Computed values

r²SCAN+rVV10 predicts that La6IrP2S3 [C2/m] has an electric field gradient Vzz at P of 0.82 ×10²¹ V/m² and an asymmetry parameter η of the P EFG tensor of 0.63.
r²SCAN predicts that Y5InSi2 [I4/mcm, tetragonal] has an electric field gradient Vzz at In of -1.01 ×10²¹ V/m², an asymmetry parameter η of the In EFG tensor of 0.00, a size of the In NMR quadrupolar coupling CQ of 18.9 MHz, a frequency of the uppermost In NQR line of 3.15 MHz, an electric field gradient Vzz at Si of 2.29 ×10²¹ V/m² and an asymmetry parameter η of the Si EFG tensor of 0.33.
r²SCAN gives SrLa2YIr [P4/mmm, tetragonal] an electric field gradient Vzz at Sr of 0.28 ×10²¹ V/m², an asymmetry parameter η of the Sr EFG tensor of 0.00, a size of the Sr NMR quadrupolar coupling CQ of 2.05 MHz and a frequency of the uppermost Sr NQR line of 0.342 MHz.
r²SCAN+rVV10 gives BiSbTe3 [P2/m, monoclinic] an electric field gradient Vzz at Bi of 4.73 ×10²¹ V/m², an asymmetry parameter η of the Bi EFG tensor of 0.13, a size of the Bi NMR quadrupolar coupling CQ of 48.3 MHz and a frequency of the uppermost Bi NQR line of 8.04 MHz.
r²SCAN+rVV10 predicts that C14H16CdN10O8 [P-1, triclinic] has an electric field gradient Vzz at Cd of 6.98 ×10²¹ V/m² and an asymmetry parameter η of the Cd EFG tensor of 0.83.
r²SCAN gives La6IrPd2 [P21/c] an electric field gradient Vzz at Pd of -8.84 ×10²¹ V/m², an asymmetry parameter η of the Pd EFG tensor of 0.56, a size of the Pd NMR quadrupolar coupling CQ of 141 MHz and a frequency of the uppermost Pd NQR line of 40.1 MHz.
r²SCAN+rVV10 gives Ba8As5O [I-4, tetragonal] an electric field gradient Vzz at O of 3.20 ×10²¹ V/m², an asymmetry parameter η of the O EFG tensor of 0.00, a size of the O NMR quadrupolar coupling CQ of 1.98 MHz and a frequency of the uppermost O NQR line of 0.594 MHz.
r²SCAN gives Sr5AgAu2 [I4/mcm] an electric field gradient Vzz at Ag of -4.59 ×10²¹ V/m² and an asymmetry parameter η of the Ag EFG tensor of 0.00.
r²SCAN+rVV10 gives ZrSe2Br2 [P-1, triclinic] an electric field gradient Vzz at Zr of 1.72 ×10²¹ V/m², an asymmetry parameter η of the Zr EFG tensor of 0.95, a size of the Zr NMR quadrupolar coupling CQ of 7.31 MHz and a frequency of the uppermost Zr NQR line of 1.95 MHz.
r²SCAN+rVV10 gives BaAg2Br4 [I-42d] an electric field gradient Vzz at Ag of 7.81 ×10²¹ V/m², an asymmetry parameter η of the Ag EFG tensor of 0.35, an electric field gradient Vzz at Ba of 5.25 ×10²¹ V/m², an asymmetry parameter η of the Ba EFG tensor of 0.00, a size of the Ba NMR quadrupolar coupling CQ of 30.0 MHz and a frequency of the uppermost Ba NQR line of 15.0 MHz.
r²SCAN gives Y2Ni3IrAs4 [P-4m2, tetragonal] an electric field gradient Vzz at Y of 1.32 ×10²¹ V/m² and an asymmetry parameter η of the Y EFG tensor of 0.83.
r²SCAN+rVV10 gives SiAs2 [C2/m, monoclinic] an electric field gradient Vzz at Si of -0.79 ×10²¹ V/m² and an asymmetry parameter η of the Si EFG tensor of 0.92.
r²SCAN gives KAg(SO4)2 [P-1] an electric field gradient Vzz at K of -2.04 ×10²¹ V/m², an asymmetry parameter η of the K EFG tensor of 0.39, a size of the K NMR quadrupolar coupling CQ of 2.98 MHz, a frequency of the uppermost K NQR line of 1.53 MHz, an electric field gradient Vzz at Ag of -8.68 ×10²¹ V/m² and an asymmetry parameter η of the Ag EFG tensor of 0.05.
r²SCAN predicts that CaPd3Sb [Imma, orthorhombic] has an electric field gradient Vzz at Ca of 1.55 ×10²¹ V/m², an asymmetry parameter η of the Ca EFG tensor of 0.84, a size of the Ca NMR quadrupolar coupling CQ of 1.53 MHz, a frequency of the uppermost Ca NQR line of 0.304 MHz, an electric field gradient Vzz at Sb of 12.4 ×10²¹ V/m² and an asymmetry parameter η of the Sb EFG tensor of 0.17.
r²SCAN predicts that Gd2Si2O7 [Pnma] has an electric field gradient Vzz at Gd of 10.1 ×10²¹ V/m², an asymmetry parameter η of the Gd EFG tensor of 0.58, a size of the Gd NMR quadrupolar coupling CQ of 312 MHz and a frequency of the uppermost Gd NQR line of 164 MHz.
r²SCAN gives LaInGa2 [P4/mmm, tetragonal] an electric field gradient Vzz at La of -4.04 ×10²¹ V/m², an asymmetry parameter η of the La EFG tensor of 0.00, a size of the La NMR quadrupolar coupling CQ of 20.1 MHz, a frequency of the uppermost La NQR line of 4.32 MHz, an electric field gradient Vzz at In of 10.5 ×10²¹ V/m² and an asymmetry parameter η of the In EFG tensor of 0.00.